Simulation summary

Pd₄Cu₂Au₃ (#12) was studied in r²SCAN, where its principal component of the electric field gradient at the copper site equals -1.12 ×10²¹ V/m², its electric field gradient asymmetry η at the copper nucleus equals 0.45, its absolute value of the nuclear quadrupole coupling constant of copper equals 5.94 MHz and its frequency of the uppermost Cu NQR line equals 3.07 MHz.